ThHTeI in R3m, at 300 K; r2SCAN+rVV10; median speed (heat carriers along the worst direction): 1.2 km/s; median lifetime (heat carriers along the worst direction): 92 ps
O1-NiO2 in P-3m1, at 600 K; r2SCAN+U+rVV10; median speed (heat carriers along the best direction): 4.5 km/s; median lifetime (heat carriers along the best direction): 11 ps
BiScTe3 in R3m, at 300 K; r2SCAN+rVV10; median speed (heat carriers along the best direction): 1.1 km/s; median lifetime (heat carriers along the best direction): 18 ps
α-potassium gadolinium tungstate, for T = 300 K; r2SCAN meta-GGA; median speed (heat carriers along the worst direction): 1.6 km/s; median lifetime (heat carriers along the worst direction): 4.3 ps
ClO3SeSm in Pnma, orthorhombic, for T = 300 K; r2SCAN meta-GGA; median speed (heat carriers along the worst direction): 1.5 km/s; median lifetime (heat carriers along the worst direction): 8.6 ps
FIrS in R3m, rhombohedral, for T = 300 K; r2SCAN+rVV10; median speed (heat carriers along the worst direction): 0.96 km/s; median lifetime (heat carriers along the worst direction): 56 ps
As2MnO6 in P-31m, trigonal, for T = 300 K; r2SCAN+U; median speed (heat carriers along the worst direction): 2.2 km/s; median lifetime (heat carriers along the worst direction): 12 ps
CuMnO8P2 in P21/m, monoclinic, for T = 300 K; r2SCAN+U; median speed (heat carriers along the best direction): 2.3 km/s; median lifetime (heat carriers along the best direction): 1.8 ps